Zr3Si2 (P4/mbm)
functional: a learned potential, quasi-harmonic to first order, on a structure that the potential relaxed and DFT didn't
mean linear thermal expansion at 300 K by a learned potential: 7.1 10⁻⁶/K
mean linear thermal expansion from 300 to 1000 K by a learned potential: 7.7 10⁻⁶/K
mean Grüneisen parameter at 300 K by a learned potential: 1.47
thermal pressure coefficient at 300 K by a learned potential: 2.96 MPa/K
thermal expansion along a at 300 K by a learned potential: 6.4 10⁻⁶/K
thermal expansion along b at 300 K by a learned potential: 6.4 10⁻⁶/K

orthorhombic Co5 La1 P3 (Cmcm)
functional: a learned potential, quasi-harmonic to first order, on a structure that the potential relaxed and DFT didn't
mean linear thermal expansion at 300 K by a learned potential: 9.0 10⁻⁶/K
mean linear thermal expansion from 300 to 1000 K by a learned potential: 9.9 10⁻⁶/K
mean Grüneisen parameter at 300 K by a learned potential: 1.76
thermal pressure coefficient at 300 K by a learned potential: 4.86 MPa/K
thermal expansion along a at 300 K by a learned potential: 9.6 10⁻⁶/K
thermal expansion along b at 300 K by a learned potential: 9.9 10⁻⁶/K

Au4Al (P213)
functional: a learned potential, quasi-harmonic to first order, on a structure that the potential relaxed and DFT didn't
mean linear thermal expansion at 300 K by a learned potential: 14.4 10⁻⁶/K
mean linear thermal expansion from 300 to 1000 K by a learned potential: 14.7 10⁻⁶/K
mean Grüneisen parameter at 300 K by a learned potential: 2.91
thermal pressure coefficient at 300 K by a learned potential: 7.10 MPa/K
thermal expansion along a at 300 K by a learned potential: 14.4 10⁻⁶/K
thermal expansion along b at 300 K by a learned potential: 14.4 10⁻⁶/K

cubic Os1 Sb1 Ta1 (F4̄3m)
functional: PET-OMat, quasi-harmonic to first order (on a structure that the potential relaxed and DFT didn't)
mean linear thermal expansion at 300 K by a learned potential: 6.2 10⁻⁶/K
mean linear thermal expansion from 300 to 1000 K by a learned potential: 6.4 10⁻⁶/K
mean Grüneisen parameter at 300 K by a learned potential: 1.73
thermal expansion along a at 300 K by a learned potential: 6.2 10⁻⁶/K
thermal expansion along b at 300 K by a learned potential: 6.2 10⁻⁶/K
thermal expansion along c at 300 K by a learned potential: 6.2 10⁻⁶/K

monoclinic F6 Ge2 Mg1 (P2₁/c)
functional: a learned potential, quasi-harmonic to first order, on a structure that the potential relaxed and DFT didn't
mean linear thermal expansion at 300 K by a learned potential: 26.3 10⁻⁶/K
mean Grüneisen parameter at 300 K by a learned potential: 0.52
thermal pressure coefficient at 300 K by a learned potential: 0.99 MPa/K

cubic Al1 Mg4 P6 Rh6 (Im3̄m)
functional: a learned potential, quasi-harmonic to first order, on a structure that the potential relaxed and DFT didn't
mean linear thermal expansion at 300 K by a learned potential: 9.6 10⁻⁶/K
mean linear thermal expansion from 300 to 1000 K by a learned potential: 10.4 10⁻⁶/K
mean Grüneisen parameter at 300 K by a learned potential: 1.67
thermal pressure coefficient at 300 K by a learned potential: 4.26 MPa/K
thermal expansion along a at 300 K by a learned potential: 9.6 10⁻⁶/K
thermal expansion along b at 300 K by a learned potential: 9.6 10⁻⁶/K

monoclinic Ge2 Ir1 Th2 (C2/m)
functional: PET-MAD, quasi-harmonic to first order (on a structure that the potential relaxed and DFT didn't)
mean linear thermal expansion at 300 K by a learned potential: 9.1 10⁻⁶/K
mean linear thermal expansion from 300 to 1000 K by a learned potential: 9.3 10⁻⁶/K
mean Grüneisen parameter at 300 K by a learned potential: 1.63

cubic Al1 Ho2 Li1 (Fm3̄m)
functional: PET-OMat, quasi-harmonic to first order (on a structure that the potential relaxed and DFT didn't)
mean linear thermal expansion at 300 K by a learned potential: 11.6 10⁻⁶/K
mean linear thermal expansion from 300 to 1000 K by a learned potential: 12.2 10⁻⁶/K
mean Grüneisen parameter at 300 K by a learned potential: 1.01
thermal expansion along a at 300 K by a learned potential: 11.6 10⁻⁶/K
thermal expansion along b at 300 K by a learned potential: 11.6 10⁻⁶/K
thermal expansion along c at 300 K by a learned potential: 11.6 10⁻⁶/K

Li2Tm2Ag4Zn (C2/m)
functional: a learned potential, quasi-harmonic to first order, on a structure that the potential relaxed and DFT didn't
mean linear thermal expansion at 300 K by a learned potential: 20.2 10⁻⁶/K
mean Grüneisen parameter at 300 K by a learned potential: 1.86
thermal pressure coefficient at 300 K by a learned potential: 3.93 MPa/K

orthorhombic Au1 Cu1 Sn1 (Pnma)
functional: a learned potential, quasi-harmonic to first order, on a structure that the potential relaxed and DFT didn't
mean linear thermal expansion at 300 K by a learned potential: 15.3 10⁻⁶/K
mean Grüneisen parameter at 300 K by a learned potential: 2.21
thermal pressure coefficient at 300 K by a learned potential: 4.94 MPa/K
thermal expansion along a at 300 K by a learned potential: 18.0 10⁻⁶/K
thermal expansion along b at 300 K by a learned potential: 14.8 10⁻⁶/K
thermal expansion along c at 300 K by a learned potential: 13.1 10⁻⁶/K